crystal, symmetry, case, expt., theory, remark, result
NiIn₃, "P4₂/mnm, #136", "In-site Cd (6-fold site), 1 of 24 replaced", -, PET-OMat-S (machine-learned potential), -, substitution energy -0.1 eV
Sr₃CoRuO₆, "C2/c, #15", -, -, r2SCAN+U, -, vibrational free energy (50 K) 53 meV/atom; vibrational free energy (100 K) 52 meV/atom; vibrational free energy (200 K) 40 meV/atom; vibrational free energy (298 K) 20 meV/atom; vibrational free energy (600 K) -80 meV/atom; vibrational free energy (1000 K) -269 meV/atom
Na₃SbO₃, "I4̄3m, #217", Na antisite on the Sb site, -, r2SCAN with HSE06 band edges, further charges may be stable, transition level above valence band (0/-1) 1.30 eV; transition level below conduction band (0/-1) 2.78 eV; transition level above valence band (-1/-2) 2.19 eV; transition level below conduction band (-1/-2) 1.89 eV
B1 NbC, -, dilute Nb-site vanadium, -, r2SCAN, with a chemical potential of -1.29 eV for the replaced atom, heat of solution from its element -0.75 eV
TlAlS₂, "C2/c, #15", -, -, r2SCAN with spin–orbit coupling, -, valence spin splitting 0.00 meV; valence spin splitting coefficient α 0.00 eV Å; conduction spin splitting 0.00 meV; conduction spin splitting coefficient α 0.00 eV Å
TaNb₃O₁₀, "P1, #1", "neutral vacant O site (site 9 of 10), 28 atoms per supercell, pure elements as reference", -, HSE06, -, defect formation energy 5.6 eV
MgPo, R-3m, -, -, r2SCAN+rVV10, -, volume 28 Å³ per atom
LiSrSbS3, P21/c, -, -, r2SCAN, -, distance to the next valence band 0.07 eV
BaAg₂SiTe₂S₂, "C2, #5", -, -, r2SCAN+rVV10, -, nearest neighbours (Si–S) 2.13 Å; nearest neighbours (Ag–S) 2.51 Å; nearest neighbours (Si–Te) 2.51 Å; nearest neighbours (Ba–S) 3.27 Å
Zr₂TiC₃, "P3̄m1, #164", -, -, "PBEsol+DMFT at 600 K with a fixed double counting, paramagnetic", -, "paramagnet's gap by DMFT 0.0 eV; mass enhancement by DMFT 1.02; electronic heat capacity coefficient γ by DMFT, per formula unit 2.2 mJ/(mol K²); instantaneous local moment by DMFT 1.473 μB; lasting local moment by DMFT 0.03 μB"
PdC₁₀N₂H₈I₂Cl₂, "P1̄, #2", -, -, r2SCAN+rVV10, -, mean Bader basin volume (N) 11.8 Å³; mean Bader basin volume (H) 5.6 Å³; mean Bader basin volume (Pd) 17.9 Å³; mean Bader basin volume (C) 10.5 Å³; mean Bader basin volume (I) 41.0 Å³; mean Bader basin volume (Cl) 30.4 Å³
Hf₂CoPd, "C2/m, #12", -, -, r2SCAN, -, net moment 0.0 μB per atom
La₆P₅Te, "C2/m, #12", -, -, r2SCAN+rVV10, -, energy of formation -1.9 eV per atom
Sr4RuNbO8, Cmmm, -, -, r2SCAN, -, density 5.63 g/cm³
BaZn2Si2O7, Cmcm, "N on O's site, site 8g at 0.19 0.97 0.25", -, r2SCAN with HSE06 band edges, -, zero phonon line (electron capture at charge 0) 2.83 eV; relaxation energy (electron capture at charge 0) 1.30 eV; mean phonon energy (electron capture at charge 0) 68 meV; lower bound on the Huang Rhys factor (electron capture at charge 0) 19.1; classical barrier to nonradiative capture (electron capture at charge 0) 0.45 eV; emission peak if radiative (electron capture at charge 0) 1.53 eV
TiCrGe, Pnma, -, -, PBEsol+DMFT at 600 K with a fixed double counting, -, "magnetic ions' share of the states at the poorer edge of the gap by DMFT, taken as 0 if there is no gap or a wide band sets it 0.00 %"
MgZnSi₂P₄, "I4̄, #82", "(001) face, terminated by a half layer of P over ZnSi, from the bulk band edges", -, HSE06, -, surface ionization energy 6.3 eV
Ba2Au2In, P4/mbm, -, -, r2SCAN, -, states at Fermi level with spin-orbit coupling 0.66 per eV per atom
vacancy-ordered double perovskite Cs₂TeCl₆, -, -, density 3.51 g/cm³ (cubic), r2SCAN, -, density 3.40 g/cm³; energy above competing phases -95 meV/atom; cohesive energy 2.80 eV/atom
CaCu₃Ga₂Ru₂O₁₂, "C2/m, #12", -, -, r2SCAN, -, magnetisation 0.17 T
pyrochlore Sc2Si2O7, Fd-3m, "neutral O vacancy, site 48f at 0.43 0.12 0.12, O-rich", -, r2SCAN, -, unrelaxed formation energy 6.94 eV; change of net moment 0.0 μB
V₆C₂N, "P3̄1m, #162", "(0001) face, terminated by N over 3 V and, on the other side, terminated by 3 V over 2 C", -, r2SCAN, -, mean surface energy 3.57 J/m²; mean tensile surface stress averaged over directions 1.1 N/m
C10H8CdN6Se2, P21/c, -, -, r2SCAN+rVV10, -, "electrons per atom (filled shells, Cd 4d) 10; band centre from the valence band top (filled shells, Cd 4d) -7.17 eV; electrons per atom (filled shells, C 2p) 2.5; band centre from the valence band top (filled shells, C 2p) -5.24 eV; electrons per atom (filled shells, N 2p) 3.6; band centre from the valence band top (filled shells, N 2p) -4.05 eV"
chalcopyrite ZnSnP₂, "I4̄2d, #122", -, "density 4.52 g/cm³ (chalcopyrite, 298 K, X-ray)", r2SCAN+rVV10, -, density 4.57 g/cm³; energy above competing phases -31 meV/atom; cohesive energy 3.32 eV/atom
MgLa₂FeO₆, "C2/m, #12", at a pressure of 6 GPa, -, PBEsol+U+SOC, -, computed band gap 0.0 eV
YNi2Si2, I4/mmm, "(101) surface, ending in Y over Ni and, on the other side, ending in Ni over Si", -, r2SCAN, -, mean surface energy 1.98 J/m²; mean tensile surface stress averaged over directions 0.8 N/m
CuAu-ordered CuInTe2, P-4m2, -, -, HSE06, -, net moment 0.0 μB per atom
SrLuFe2O5, P4/mmm, -, -, HSE06, -, net moment 1.0 μB per atom
CaScPt2, P4/mmm, -, -, PBEsol with spin–orbit coupling, -, superconducting temperature at other mu star (0.10) 0.00 K; superconducting temperature at other mu star (0.16) 0.00 K
C₄H₉NOS₂, "P1̄, #2", -, -, r2SCAN+rVV10, -, energy above hull 254 meV/atom; cohesive energy 3.98 eV/atom; density 1.53 g/cm³
Cd(HF)(AsF6)2, P21/c, In on Cd's site, -, r2SCAN with HSE06 band edges, -, transition level above valence band (+1/0) 5.52 eV; transition level below conduction band (+1/0) 1.47 eV; transition level above valence band (0/-1) 5.53 eV; transition level below conduction band (0/-1) 1.46 eV
HfPd2Si2, I4/mmm, -, -, r2SCAN, -, quadrupole coupling size (Pd) 34.0 MHz; highest NQR line (Pd) 10.2 MHz; field gradient Vzz (Si) -0.43 ×10²¹ V/m²; field gradient's asymmetry (Si) 0.00